Computed values

| Crystal | Space group | System | Theory | Remark | Result |
|---|---|---|---|---|---|
| cubic ZnMnIn2F6 | #225 | - | hybrid DFT (HSE06) | - | highest Mn on-site moment magnitude within atom-centered spheres 4.29 μB |
| tetragonal AlTaO4 | #109 | Ta-on-Al antisite (Ta_Al) | r2SCAN with HSE06 band edges | - | (-1/-2) level relative to the valence band maximum 4.04 eV |
| double hexagonal close-packed La | - | - | DFT (r2SCAN) | - | absorptive part of the interband relative permittivity at 3 eV 7.9; absorptive part of the interband relative permittivity at 5 eV 2.3 |
| monoclinic NaZrPO5 | #15 | +1.2% (001) biaxial strain | hybrid DFT (HSE06) | - | strong-absorption onset (α = 10 μm⁻¹) 6.385 eV; reflectivity R(λ = 589 nm) 7.119 %; 589 nm refractive index 1.728; Im(ñ) at 589 nm 0.000; 193 nm refractive index 2.405; Im(ñ) at 193 nm 0.185 |
| CaRuCdH6 | Cm | - | DFT (PBEsol) | - | formation energy from the elements -0.37 eV per atom |
| quartz (SiO2) | #154 | complex of a H interstitial and Al at the Si position (H_i–Al_Si) | hybrid DFT (HSE06) | shallow levels aren't counted | highest thermodynamically stable charge state 1 e |
| trigonal NaCoFeF6 | #163 | - | r2SCAN+U | - | convex hull distance ΔE_hull 17 meV per atom; crystallographic density Dx 3.63 g/cm3 |
| rhombohedral Ba2PdPuO6 | #148 | - | r2SCAN+U | - | electric field gradient Vzz at Ba 1.08 ×10²¹ V/m²; (Vxx − Vyy)/Vzz at the Ba site 0.01; absolute value of eQV_zz/h at the barium nucleus 6.19 MHz; maximum barium nuclear quadrupole resonance (NQR) frequency 3.09 MHz; electric field gradient Vzz at O 10.5 ×10²¹ V/m²; (Vxx − Vyy)/Vzz at the O site 0.08 |
| PtSb(10-11) [P6_3/mmc] on top of titanium dioxide (100) [P4_2/mnm] | - | - | r2SCAN+rVV10 | - | minimum distance across the interface d_min 2.10 Å; interfacial dipole energy -0.50 eV |
| tetragonal Ti4MnTe4 | #87 | - | MACE-MPA-0 (machine-learned potential) | - | c44 40.45 GPa; highest Gamma-point phonon wavenumber of the calculated cell 184.1 1/cm; enthalpy of mixing ΔH_mix from the I4/m end members Ti5Te4 and Mn5Te4 -33.09 meV per atom; Voigt-Reuss-Hill Poisson ratio ν_VRH 0.334 |
| orthorhombic Zn2GaO2N | #36 | - | hybrid DFT (HSE06) | - | formation energy from the elements -1.20 eV per atom |
| rhombohedral In15SnO24 | #148 | - | DFT (r2SCAN) | - | DOS(EF) (with SOC) 0.03 per eV per atom |
| tetragonal BaCo2N2 | #140 | - | DFT (r2SCAN) | With all its spins parallel, the crystal lies 1.4 meV per spin above this order in r2SCAN, which is far less than in the model. So its spins don't follow the model, and none of these values can be relied on | asymptotic Curie temperature -760 K |
| orthorhombic Hf3Co6B3SiGe2 | #42 | - | r2SCAN+rVV10 | - | mean atomic volume 11.7 Å^3/atom |
| monoclinic BaTaF7 | #14 | - | DFT (r2SCAN) | - | calculated minimum direct band gap with spin-orbit coupling 5.23 eV |
| trigonal CaTi8S16 | #164 | - | r2SCAN+rVV10 | - | width of the hyperbolic region 0.21 eV; ⟨ε2^inter⟩ (800–2500 nm) 4.5 |
| orthorhombic K2PdP2 (1 3 0) | #63 | - | r2SCAN+rVV10 | may be polar | surface energy σ 0.57 J/m2 |
| triclinic K3TiO3(NH2) | #2 | - | DFT (r2SCAN) | - | CBM effective mass 0.57 m₀ |
| orthorhombic Fe7Ni5 | #65 | - | DFT (r2SCAN) | - | Fe 3d electron count per atom (filled states) 6.7; mean energy of the filled iron 3d states measured from the Fermi level -3.10 eV; Ni 3d electron count per atom (filled states) 8.8; mean energy of the filled nickel 3d states measured from the Fermi level -2.48 eV |
| Y3Zn2 | Cmmm | - | PET-OMAD-S (machine-learned potential) | - | Hill shear modulus 20.66 GPa; E_VRH 54.26 GPa; Voigt-Reuss-Hill Poisson ratio ν_VRH 0.314; longitudinal wave speed cL in a polycrystal 3.748 km s⁻¹; isotropic aggregate VS 1.953 km s⁻¹; θD^el 224.4 K |
| monoclinic Ba4IrAg2 | #12 | - | DFT (r2SCAN) | - | ⟨ε2^inter⟩ (800–2500 nm) 21 |
| Li2TaNbO6 | R3 | - | DFT (r2SCAN) | - | electric field gradient Vzz at Ta 7.07 ×10²¹ V/m²; (Vxx − Vyy)/Vzz at the Ta site 0.00; absolute value of eQV_zz/h at the tantalum nucleus 542 MHz; maximum tantalum nuclear quadrupole resonance (NQR) frequency 116 MHz; electric field gradient Vzz at Nb 2.09 ×10²¹ V/m²; (Vxx − Vyy)/Vzz at the Nb site 0.00 |
| Sr3ZnTcO6 | R-3c | - | DFT (r2SCAN) | - | mean atomic volume 13.7 Å^3/atom |
| hexagonal Mn3N (11-22) | #182 | - | DFT (r2SCAN) | - | electron work function 3.67 eV |
| YbO | Fm-3m | - | DFT (r2SCAN) | - | average volume of ytterbium atoms by Bader partitioning 14.1 Å3; average volume of oxygen atoms by Bader partitioning 13.1 Å3 |
| orthorhombic Ru2TaVO8 | #44 | +1.2% (010) biaxial strain | DFT (r2SCAN) | - | density of states within about 0.4 eV of the Fermi energy 0.432 states/eV per atom; E(ε) − E(0) 5.276 meV per atom; average in-plane normal stress (+ tensile, − compressive) 6.473 GPa |
| orthorhombic Mo2SiGe | #47 | - | hybrid DFT (HSE06) | - | calculated bandgap 0.00 eV |
| tetragonal EuBi2O4I | #123 | at 600 kelvin | DFT (r2SCAN) | - | κL along a 4.1 W/m-K; b-direction phonon thermal conductivity kph 4.1 W/m-K; lattice thermal conductivity along the c axis 0.75 W/m-K |
| Na4LiCo3O8 | C2/m | - | r2SCAN+U | - | CBM effective mass 2.10 m₀ |
| trigonal MgPtAsO6 | #163 | - | DFT (r2SCAN) | - | site-resolved magnetic moment (Pt) 0.22 μB; site-resolved magnetic moment (O) 0.11 μB |
| ZnScSe2 | P4/mmm | on the lattice of MgScSe2 | DFT-LDA | - | density of states within about 0.2 eV of the Fermi energy 0.416 states/eV per atom; average electron speed at the Fermi level 6.454 10⁵ m/s |
| tetragonal Pb(AsF6)2 | #115 | - | r2SCAN+rVV10 | - | electron effective mass in the ab plane 1.3 m₀; electron effective mass me* along the c direction 2.0 m₀ |